Q: What does optB88-vdW give for inverse spinel NiFe2O4 [Imma] (remark: the same as without the splitting, since it is a metal in optB88-vdW)?
A: The highest vibrational frequency at Γ including longitudinal-transverse optical splitting is 608 cm⁻¹.

Task: estimate the r²SCAN0 result for chalcopyrite-type ZnGeP2.
Answer: highest vibrational frequency at Γ including longitudinal-transverse optical splitting 424 cm⁻¹

Q: What does RPBE give for T′-Nd2CuO4 (remark: the same as without the splitting, since it is a metal in RPBE)?
A: The highest vibrational frequency at Γ including longitudinal-transverse optical splitting is 477 cm⁻¹.